With DFT-LDA, we obtain for pilsenite (Bi<sub>4</sub>Te<sub>3</sub>) a unit cell volume (hexagonal axes) of 690.4 Å³, a number of formula units Z of 3 and a volume per atom of 32.88 Å³.

Calculations on RbPbCl<sub>3</sub> (Pnma, #62) with r2SCAN+rVV10 yield a unit cell volume (20 atoms) of 603.0 Å³.

With DFT (PBEsol), we obtain for NbSi<sub>3</sub>C<sub>2</sub>Ge<sub>2</sub> (P3m1, #156) a cell volume V of 113.5 Å³, a number of formula units Z of 1 and a volume per atom of 14.19 Å³.

With PET-OMAD-S+D3(BJ) (machine-learned potential), we obtain for ordered InSe<sub>0.5</sub>S<sub>0.5</sub> (R3m, #160) a cell volume (hexagonal axes, 12 atoms) of 311.3 Å³ and a volume per atom of 25.94 Å³.

With r2SCAN meta-GGA, we obtain for Co<sub>3</sub>NiAl<sub>4</sub> (P4/mmm, #123) a volume of the conventional unit cell of 92.00 Å³ and a number of atoms in the cell of 8.

Calculations on Co<sub>2</sub>MoCl<sub>7</sub> (Cmcm, #63) with DFT (PBE) yield a unit cell volume (Z = 4) of 1093 Å³.

With DFT-LDA, we obtain for Ta4W3 (P6/mmm) a unit-cell volume (Z = 1) of 119.8 Å³.

Calculations on ScRhPtZn (F-43m) with DFT-LDA yield a volume of the conventional unit cell of 232.2 Å³, a number of atoms in the cell of 16 and a volume per atom of 14.51 Å³.

Calculations on KPb<sub>2</sub> (Fd-3m, #227) with DFT-LDA yield a cell volume of 802.1 Å³, a number of atoms in the cell of 24 and a volume per atom of 33.42 Å³.

With PET-OMat-S (machine-learned potential), we obtain for La<sub>2</sub>CdGe (Amm2, #38) a volume of the conventional unit cell of 236.4 Å³, a number of formula units Z of 2 and a volume per atom of 29.55 Å³.

With r2SCAN+rVV10, we obtain for RbBF<sub>4</sub> (I-42m, #121) a cell volume (12 atoms) of 203.9 Å³.

Calculations on CoNiCu<sub>5</sub> (Cm, #8) with PET-OMat-S (machine-learned potential) yield a volume of the conventional unit cell (Z = 2) of 160.7 Å³ and a volume per atom of 11.48 Å³.

Calculations on Ge2ClF5 (I4mm) with HSE06 hybrid DFT yield a unit-cell volume (Z = 2) of 295.1 Å³.

Calculations on ScFeO<sub>3</sub> (Pnma, #62) with DFT (PBEsol) (remark: doubtful) yield a volume of the conventional unit cell of 182.6 Å³ and a number of formula units Z of 4.

With DFT (PBEsol), we obtain for Mg<sub>3</sub>VNi<sub>4</sub> (R-3m, #166) a volume of the unit cell (hexagonal axes) of 314.3 Å³, a number of atoms in the cell of 24 and a volume per atom of 13.10 Å³.

With r2SCAN meta-GGA, we obtain for NiAs-type TiSb (P63/mmc) a unit cell volume (Z = 2) of 88.12 Å³ and a volume per atom of 22.03 Å³.

With SevenNet-0 (machine-learned potential), we obtain for Li2SnTe3 (Cc) a volume of the unit cell (24 atoms) of 784.8 Å³.

Calculations on LaGaSe<sub>2</sub> (Pmn2<sub>1</sub>, #31) with HSE06 hybrid DFT yield a volume of the conventional unit cell (Z = 2) of 199.1 Å³.

With SevenNet-0 (machine-learned potential), we obtain for SnSiO<sub>3</sub> (P2/c, #13) a volume of the unit cell of 931.1 Å³ and a number of atoms in the cell of 60.

With DFT (PBEsol), we obtain for CaZnZr<sub>2</sub>O<sub>6</sub> (P4/mmm, #123) a unit cell volume of 136.5 Å³ and a number of formula units Z of 1.

Calculations on PtSi<sub>2</sub>As<sub>4</sub> (P-3, #147) with r2SCAN+rVV10 yield a volume of the conventional unit cell (Z = 4) of 592.2 Å³.

With PBE+SOC, we obtain for Ta (Im-3m) a unit cell volume (2 atoms) of 36.54 Å³ and a volume per atom of 18.27 Å³.

Calculations on Be2SnSiP4 (I-4) with HSE06 hybrid DFT yield a cell volume V of 289.4 Å³ and a number of formula units Z of 2.

With r2SCAN meta-GGA, we obtain for FeGa<sub>2</sub> (P4/mmm, #123) a cell volume V (3 atoms) of 46.71 Å³.

Calculations on SnSi3CGe3 (R3m) with r2SCAN+SOC yield a cell volume (hexagonal axes) of 478.2 Å³, a number of atoms in the cell of 24 and a volume per atom of 19.93 Å³.

With DFT (PBEsol), we obtain for Hf<sub>5</sub>Bi<sub>4</sub> (I4/m, #87) a unit cell volume (18 atoms) of 451.3 Å³.

Calculations on Pb<sub>2</sub>CdSnTe<sub>4</sub> (P4mm, #99) with PET-OMat-S (machine-learned potential) yield a unit-cell volume (8 atoms) of 266.5 Å³.

With r2SCAN meta-GGA, we obtain for Pd<sub>4</sub>Cu<sub>5</sub>Ag (P4/mmm, #123) a cell volume V of 134.4 Å³, a number of formula units Z of 1 and a volume per atom of 13.44 Å³.

With HSE06 hybrid DFT, we obtain for Rb<sub>2</sub>Cu<sub>2</sub>SnTe<sub>4</sub> (Fmm2, #42) a unit cell volume of 1162 Å³ and a number of formula units Z of 4.

Calculations on BaZn<sub>2</sub>P<sub>2</sub> (I4/mmm, #139) with r2SCAN meta-GGA yield a unit cell volume (10 atoms) of 212.7 Å³ and a volume per atom of 21.27 Å³.

With HSE06 hybrid DFT, we obtain for coesite (SiO<sub>2</sub>) a unit cell volume (48 atoms) of 556.1 Å³ and a volume per atom of 11.59 Å³.

Calculations on Y<sub>4</sub>Ti<sub>3</sub>SnO<sub>14</sub> (R-3m, #166) with r2SCAN meta-GGA yield a unit cell volume (hexagonal axes, 66 atoms) of 789.4 Å³.